Simulation summary

orthorhombic Zn3ZrS5 (Pmn21) by PET-MAD, harmonic, at constant volume, on a structure that the potential relaxed and DFT didn't -> harmonic heat capacity at 298 K by a learned potential 203.4 J/(mol K)
tetragonal LaPtGa3 (I-4m2) by DFT-r2SCAN -> energy above hull 92 meV/atom, cohesive energy 4.46 eV/atom, states at Fermi level 0.40 per eV per atom, unenhanced Sommerfeld coefficient 4.65 mJ/(mol K²), density 9.19 g/cm³, formation energy with spin-orbit coupling -0.819 eV/atom
CoPtNiAl (R3m) by PBEsol+DMFT -> electronic heat capacity coefficient γ 24.712 mJ/(mol K²)
W80Mo20 amorphous alloy by DFT-r2SCAN (remark: a learned potential made the glass; some cells are partly ordered) -> vibrational entropy at 300 K 4.43 k_B per atom, zero-point energy 26.9 meV/atom
monoclinic Ni2AgCu5 (C2/m), +2% strain applied along the [001] axis by PBEsol+DMFT -> electronic heat capacity coefficient γ 17.728 mJ/(mol K²)
trigonal NbSn4S6Se4 (P3m1) by PBEsol+DMFT -> electronic heat capacity coefficient γ 9.24 mJ/(mol K²)
tetragonal YMg30VO32 (P4/mmm) by r2SCAN+U -> energy above hull 75 meV/atom, states at Fermi level 0.03 per eV per atom, unenhanced Sommerfeld coefficient 3.8 mJ/(mol K²), density 3.71 g/cm³
rhombohedral Ba6AgN (R-3) by DFT-r2SCAN -> energy above hull 61 meV/atom, cohesive energy 2.72 eV/atom, states at Fermi level 0.78 per eV per atom, unenhanced Sommerfeld coefficient 14.80 mJ/(mol K²), density 4.16 g/cm³
FeSi (Pm-3m) by r2SCAN, harmonic, at constant volume -> harmonic heat capacity at 298 K by r2SCAN 41.0 J/(mol K); vs experiment: FeSi (P213): heat capacity 11.4 cal/(mol K) (298 K)
tetragonal Sr2Pt3CuSb4 (P-4m2) by DFT-r2SCAN -> energy above hull 35 meV/atom, cohesive energy 4.25 eV/atom, states at Fermi level 0.36 per eV per atom, unenhanced Sommerfeld coefficient 8.6 mJ/(mol K²), density 9.38 g/cm³, formation energy with spin-orbit coupling -0.757 eV/atom
orthorhombic CsPbPO4 (Pnma) by DFT-r2SCAN -> isochoric heat capacity (50 K) 52.5 J/(mol K), isochoric heat capacity (100 K) 81.2 J/(mol K), isochoric heat capacity (200 K) 111.3 J/(mol K), isochoric heat capacity (298 K) 130.2 J/(mol K), isochoric heat capacity (600 K) 157.5 J/(mol K), isochoric heat capacity (1000 K) 167.3 J/(mol K)
ScSi2 (I41/amd) by DFT-r2SCAN -> energy above hull 76 meV/atom, cohesive energy 4.96 eV/atom, states at Fermi level 0.40 per eV per atom, unenhanced Sommerfeld coefficient 2.85 mJ/(mol K²), density 3.32 g/cm³
Heusler Co2HfSn by DFT-r2SCAN -> energy above hull 0.0 meV/atom, cohesive energy 5.16 eV/atom, states at Fermi level 0.18 per eV per atom, unenhanced Sommerfeld coefficient 1.72 mJ/(mol K²), density 11.45 g/cm³, formation energy with spin-orbit coupling -0.390 eV/atom; vs experiment: density 11.56 g/cm³ (AlCu2Mn type, X-ray density)
tetragonal SrPd2SiAs (I4mm) by DFT-r2SCAN -> energy above hull 87 meV/atom, cohesive energy 4.35 eV/atom, states at Fermi level 0.42 per eV per atom, unenhanced Sommerfeld coefficient 4.90 mJ/(mol K²), density 7.05 g/cm³
Ti4Ru4C3N (I4mm) by PBEsol+DMFT -> electronic heat capacity coefficient γ 18.32 mJ/(mol K²)
tetragonal Ag2ZnSiTe4 (I-4) by r2SCAN, quasi-harmonic to first order, at constant pressure, with the electrons' part, if any -> heat capacity at constant pressure at 300 K by r2SCAN 192.0 J/(mol K)
LiBC (P63/mmc) by first-order quasi-harmonic phonons in HSE06 (with r2SCAN's k-mesh correction) -> Reuss bulk modulus at 300 K by HSE06 122.8 GPa, mean linear thermal expansion from 300 to 1000 K by HSE06 12.4 10⁻⁶/K, mean linear thermal expansion at 300 K by HSE06 9.4 10⁻⁶/K, mean Grüneisen parameter at 300 K by HSE06 1.22, heat capacity at constant pressure at 300 K by HSE06 39.9 J/(mol K), thermal pressure coefficient at 300 K by HSE06 3.49 MPa/K
monoclinic NbMoAl6 (C2/m) by PBEsol+DMFT -> electronic heat capacity coefficient γ 17.856 mJ/(mol K²)
Zr3Nb3Ir2 (Pmm2), +2.25% shear strain between [100] and [001] by PBEsol+DMFT -> electronic heat capacity coefficient γ 14.344 mJ/(mol K²)
rhombohedral Ca4IrO6 (R-3c) by DFT-r2SCAN -> specific heat at 300 K 0.521 J/(g K), electrons part of heat capacity 2 J/(mol K)
monoclinic CrMn2As3 (P2/m) by DFT-r2SCAN -> energy above hull 10 meV/atom, cohesive energy 3.52 eV/atom, states at Fermi level 0.40 per eV per atom, unenhanced Sommerfeld coefficient 5.64 mJ/(mol K²), density 6.16 g/cm³
tetragonal Hf4NbC5 (I4/m) by PBEsol+DMFT -> electronic heat capacity coefficient γ 4.88 mJ/(mol K²)
monoclinic AlTiNbO6 (Pc) by a learned potential, harmonic, at constant volume, on a structure that the potential relaxed and DFT didn't -> harmonic heat capacity at 298 K by a learned potential 158.4 J/(mol K)
tetragonal FeRhPdPt (I-4m2) by DFT-r2SCAN -> energy above hull 54 meV/atom, cohesive energy 5.13 eV/atom, states at Fermi level 0.53 per eV per atom, unenhanced Sommerfeld coefficient 5.00 mJ/(mol K²), density 13.4 g/cm³, formation energy with spin-orbit coupling -0.159 eV/atom